Compound; Symmetry; Theory; Result
lead scandium selenide PbSc2Se4; P2/m, No. 10; HSE06 hybrid DFT; "cell volume V (Z = 1) 187.8 Å³; volume per atom 26.83 Å³"
C18H16O4; P21; r2SCAN+rVV10; "cell volume V 695.4 Å³; number of formula units Z 2"
gallium lutetium oxide Ga3LuO6; Cm, No. 8; DFT (PBE); "cell volume V (Z = 2) 248.2 Å³; volume per atom 12.41 Å³"
hafnium tungsten carbide HfWC; P3m1, No. 156; vdW-DF2; "cell volume V 44.57 Å³; number of atoms in the cell 3; volume per atom 14.86 Å³"
L12 Ni3Pt; Pm-3m, No. 221; WC; cell volume V (Z = 1) 46.94 Å³
PbAl2Te3; P-3m1; rVV10; "cell volume V 410.4 Å³; number of formula units Z 2"
lithium calcium aluminum arsenide LiCaAlAs2; Pmmm, No. 47; PET-OMat-S (machine-learned potential); "cell volume V 134.7 Å³; number of formula units Z 1"
lithium sodium lead bromide LiNaPb2Br6; R3, No. 146; r2SCAN meta-GGA; cell volume V (hexagonal axes, 30 atoms) 943.7 Å³
hafnium tin oxide Hf3SnO8; C222, No. 21; PET-OMat-S (machine-learned potential); "cell volume V (Z = 2) 340.8 Å³; volume per atom 14.20 Å³"
gallium mononitride (GaN); -; DFT (PBEsol); "cell volume V 45.44 Å³; number of atoms in the cell 4"
In2SSe; P-6m2, No. 187; PBE+D3(BJ); "cell volume V 222.3 Å³; number of atoms in the cell 8"
BaCdIn3; I4mm; MS-B86bl; cell volume V (Z = 2) 297.2 Å³
BaSrAlGe; Amm2; r2SCAN meta-GGA; cell volume V (8 atoms) 268.6 Å³
Nb-Mo-Co compound NbMoCo10; R-3, No. 148; SevenNet-l3i5 (machine-learned potential); "cell volume V (hexagonal axes) 419.6 Å³; number of atoms in the cell 36"
lead tin selenide PbSn4Se5; I4/mmm, No. 139; DFT (PBE); "cell volume V 570.5 Å³; number of atoms in the cell 20"
C14H24; C2/m, No. 12; HSE06+D3; "cell volume V (Z = 2) 679.4 Å³; volume per atom 8.940 Å³"